Simulation summary

Q: What does r²SCAN+U give for cubic CsWF7 (cesium heptafluorotungstate(VI)) (Pa-3, no. 205)?
A: The conventional cell volume is 1204 Å³ and the number of atoms in the cell is 72.

Q: What does r²SCAN+D3(BJ) give for demicheleite-(I) (bismuth sulfoiodide) (Pnma, no. 62)?
A: The conventional cell volume is 373.1 Å³ and the number of atoms in the cell is 12.